{"formula": "AgCuZr2", "sg": "No. 99", "xc": "DFT (PBEsol)", "cell volume V (Z = 1) [Å³]": 72.53}
{"formula": "delafossite silver aluminium oxide", "sg": "No. 166", "xc": "r2SCAN meta-GGA", "unit cell volume (hexagonal axes, Z = 3) [Å³]": 132.1}
{"formula": "AlIn2Se2S2", "sg": "C2/m", "xc": "HSE06 hybrid DFT", "cell volume V (14 atoms) [Å³]": 308.3}
{"formula": "Cu2P2Zr", "sg": "No. 164", "xc": "DFT (PBEsol)", "cell volume V [Å³]": 74.90, "number of atoms in the cell": 5, "volume per atom [Å³]": 14.98}
{"formula": "B4AlNSb4", "sg": "R3m", "xc": "DFT (PBEsol)", "cell volume (hexagonal axes) [Å³]": 500.6, "number of formula units Z": 3, "volume per atom [Å³]": 16.69}
{"formula": "Cl2Cs3N6Rb", "sg": "No. 75", "xc": "DFT (PBEsol)", "unit cell volume [Å³]": 294.3, "number of atoms in the cell": 12}
{"formula": "CrPb2", "sg": "P6222", "xc": "DFT (PBEsol)", "remark": "not the ground state", "cell volume (Z = 3) [Å³]": 221.1}
{"formula": "ZnHF", "sg": "F-43m", "xc": "r2SCAN meta-GGA", "volume of the conventional unit cell [Å³]": 116.2, "number of formula units Z": 4}
{"formula": "NbCo3", "sg": "P63mc", "xc": "optB86b-vdW", "volume of the conventional unit cell (24 atoms) [Å³]": 289.7}
{"formula": "NaPt2S3", "sg": "No. 166", "xc": "r2SCAN meta-GGA", "volume of the unit cell (hexagonal axes) [Å³]": 742.9, "number of formula units Z": 6}
{"formula": "Be6Rh4Sc", "sg": "No. 187", "xc": "r2SCAN meta-GGA", "unit cell volume [Å³]": 129.9, "number of formula units Z": 1}
{"formula": "CNTiV", "sg": "No. 129", "xc": "r2SCAN meta-GGA", "unit-cell volume (Z = 2) [Å³]": 74.04}
{"formula": "D024 Pd3Ti", "sg": "No. 194", "xc": "HSE06 hybrid DFT", "cell volume [Å³]": 234.8, "number of formula units Z": 4}
{"formula": "AlN3Sc2", "sg": "No. 164", "xc": "DFT (PBEsol)", "cell volume V (6 atoms) [Å³]": 61.24, "volume per atom [Å³]": 10.21}
{"formula": "K2NiAs2", "sg": "Cmcm", "xc": "DFT (PBE)", "unit cell volume [Å³]": 546.0, "number of atoms in the cell": 20}
{"formula": "lead hexafluorozirconate", "sg": "No. 225", "xc": "DFT-LDA", "cell volume V [Å³]": 689.4, "number of atoms in the cell": 32}